Calculated properties

Within PET-OMat-S+D3(BJ) (machine-learned potential), Cu3TaTe4 (space group P-43m) is found to have a unit cell volume (8 atoms) of 196.5 Å³ and a volume per atom of 24.56 Å³. Within DFT (r2SCAN), Zr3O (space group R-3c) is found to have a unit cell volume (hexagonal axes, 24 atoms) of 431.8 Å³. Within DFT (r2SCAN), LaPd2In (space group P63/mmc) is found to have a unit cell volume (8 atoms) of 176.8 Å³ and a volume per atom of 22.10 Å³. Li5Cr8Mo3O19 (space group P1) was studied in r²SCAN+U, where its unit cell volume equals 347.9 Å³ and its number of atoms in the cell equals 35.